compound & symmetry & method & result \\
\hline
gallium bismuth antimonide (Ga$_4$Bi$_3$Sb) & P-43m & hybrid DFT (HSE06) & cell volume V (Z = 1) 249.9 Å³; volume per atom 31.24 Å³ \\
PbHg3SSe3 & P3m1 & PET-OMAD-S (machine-learned potential) & unit cell volume 239.8 Å³; number of atoms in the cell 8 \\
Ba4Y3LuO10 & Cm & DFT (r2SCAN) & unit-cell volume (Z = 2) 662.3 Å³; volume per atom 18.40 Å³ \\
Li2WReO6 & R3 & DFT (r2SCAN) & unit cell volume (hexagonal axes) 304.8 Å³; number of atoms in the cell 30 \\